| Compound | Symmetry | Case | Theory | Remark | Result |
|---|---|---|---|---|---|
| Mg2C3 | Pnnm | point defect N_C, 4g position, fractional coordinates 0.21, 0.88, 0, growth environment where the defect forms most readily | r²SCAN with HSE06 band edges | further charges may be stable | E_f(q = +1, E_F = E_VBM) -0.23 eV; E_f(q = -1, E_F = E_VBM) 4.02 eV |
| Cu2CdSnTe4(001)/cubic GaN(100) | - | - | r²SCAN+rVV10 with HSE06 band edges | - | valence band lineup (Cu2CdSnTe4 measured from GaN) 2.37 eV; conduction band lineup (Cu2CdSnTe4 measured from GaN) -0.12 eV |
| TlNdSe2 | R-3m | - | r²SCAN+rVV10 | - | mean phonon frequency ⟨ω⟩ for Tl atoms 43 cm-1; mean phonon frequency ⟨ω⟩ for Nd atoms 106 cm-1; mean phonon frequency ⟨ω⟩ for Se atoms 123 cm-1 |
| P63mc CdBr2(0001) on Pnma YF3(101) | - | - | r²SCAN+rVV10 with HSE06 band edges | - | valence band lineup (CdBr2 measured from YF3) 2.84 eV; conduction band lineup (CdBr2 measured from YF3) -3.58 eV |
| Ti6Ni2N | C2/m | - | r²SCAN | - | density of electronic states at ε_F 0.80 per eV per atom |
| CoIrPt2 | R3m | - | r²SCAN | - | maximum spin moment within an atomic sphere 2.18 μ_B |
| Sr2(C2O4)(O2) | Cmmm | - | DD-RSH-CAM with spin-orbit coupling | - | calculated smallest vertical gap relative to the band gap E_g, both from DD-RSH-CAM 0.27 eV |
| V5W6Mo | Immm | - | r²SCAN | - | principal component of the electric field gradient at the molybdenum site -0.33 ×10²¹ V/m²; EFG asymmetry parameter η at the Mo site 0.35; magnitude of the Mo quadrupole coupling constant 0.176 MHz; max. NQR freq. (Mo) 0.052 MHz |
| BeCu2PbTe4 | P1 | - | SevenNet-0 (machine-learned potential) | - | VRH shear modulus G 8.56 GPa; aggregate Young's modulus Y (VRH) 24.07 GPa; frequency of the highest optical mode at Γ in the computed cell 396.2 cm-1; energy relative to the I-4 ordering 3.100 meV atom⁻¹; Voigt-Reuss-Hill Poisson ratio ν_VRH 0.406; longitudinal acoustic velocity (polycrystalline average) 2.972 km s⁻¹ |
| BeSnSb2 | I-42d | - | SCAN+rVV10 | doubtful: the gap is so narrow that the bands may be crossed or inverted | calculated direct band gap 0.302 eV |
| Nd(OH)2Cl | P21/m | - | r²SCAN | - | b-axis hole effective mass 1.2 m0; hole eff. mass (19° from ab-plane normal) 1.9 m0; effective hole mass along a direction 19° from the a axis 2.6 m0 |
| Y3NiIn3Sn2 | P-62m | - | vdW-DF2 | - | calculated band-gap energy 0.00 eV |